First-principles data

Ba2In3Bi2 [C2/m] by r2SCAN+rVV10 => Ba 5d partial density of states at the Fermi level per eV per Ba atom 0.28, In 5s partial density of states at the Fermi level per eV per In atom 0.087, In 5p partial density of states at the Fermi level per eV per In atom 0.24, Bi 6s partial density of states at the Fermi level per eV per Bi atom 0.046, Bi 6p partial density of states at the Fermi level per eV per Bi atom 0.39
SrMnPtO6 [P312] by r²SCAN => average on-site IFC (Sr) 81 N/m, average on-site IFC (Mn) 378 N/m, average on-site IFC (Pt) 733 N/m, average on-site IFC (O) 210 N/m
orthorhombic-I HfO2, lithium interstitial defect by r2SCAN with HSE06 band edges => number of singly occupied orbitals in the +1 charge state 0.00, number of singly occupied orbitals in the 0 charge state 1
Cr2PdPt5 [Pbam] by r²SCAN => mean Bader effective charge QB of Cr 1.17 e, mean Bader effective charge QB of Pd -0.15 e, mean Bader effective charge QB of Pt -0.44 e
Li2SeO4·H2O [P2_1, no. 4] by r²SCAN => electronic part of the relative permittivity (εel) 2.34, phonon contribution to the static permittivity 2.48, index of refraction 1.53, linear birefringence 0.037, optical reflectivity at photon energies below Eg 0.044, αel 8.24 Å³ per formula unit
Ni2CoTi3(PO4)6 [P1, no. 1] by r2SCAN+U => B0 141 GPa
Nb3Ni2 [I4/mmm] by PET-OMat-S (machine-learned potential) => lowest optical phonon frequency at Γ (imaginary shown as negative) 93.29 cm⁻¹
MnNiAl2 [P4/mmm, no. 123] by r²SCAN => EFG tensor eigenvalue Vzz for Mn 4.14 ×10²¹ V/m², EFG asymmetry parameter η at the Mn site 0.00, Mn quadrupolar coupling constant CQ (absolute value) 33.0 MHz, highest-frequency Mn NQR line 9.91 MHz, EFG tensor eigenvalue Vzz for Ni 1.39 ×10²¹ V/m², EFG asymmetry parameter η at the Ni site 0.00